DFT results

- CsAgC2 [P4/mmm]: optB88-vdW elastic constant C33 224.8 GPa, elastic constant C44 1.23 GPa, Poisson's ratio (Hill average) 0.309
- B1 zirconium carbide: B3LYP elastic constant C33 451 GPa, elastic constant C44 172 GPa, elastic constant C66 172 GPa [experiment: C44 159.3 GPa (rock salt, single crystal)]